We ran r2SCAN+rVV10 on La6CBi2 (Fm-3m) and found that its unscreened plasma energy of free electrons is 3.38 eV, its lowest plasmon is 10.75 eV, its sunlight absorbed by an opaque piece is 47 %, its daylight through a 10 nm film is 47 % and its mean interband ε2 from 800 to 2500 nm is 28.
We ran r2SCAN meta-GGA on Zr2NbC3 (Pnma) and found that its unscreened plasma energy of free electrons is 4.55 eV, its least unscreened plasma energy over polarisations is 4.31 eV, its lowest plasmon is 16.77 eV, its sunlight absorbed by an opaque piece is 52 %, its daylight through a 10 nm film is 36 % and its width of hyperbolic range is 0.00 eV.
When Y4CoAg (F-43m, No. 216) is calculated with r2SCAN meta-GGA, the unscreened plasma energy of free electrons is 1.13 eV, the lowest plasmon is 12.35 eV, the plasmonic quality −ε1/ε2 at 633 nm is 0.10, the sunlight absorbed by an opaque piece is 41 %, the daylight through a 10 nm film is 22 % and the mean interband ε2 from 800 to 2500 nm is 38.
When La5IrS4 (I4/mmm, No. 139) is calculated with r2SCAN+rVV10, the unscreened plasma energy of free electrons is 3.31 eV, the least unscreened plasma energy over polarisations is 2.63 eV, the lowest plasmon is 11.64 eV, the sunlight absorbed by an opaque piece is 52 %, the daylight through a 10 nm film is 63 % and the width of hyperbolic range is 0.00 eV.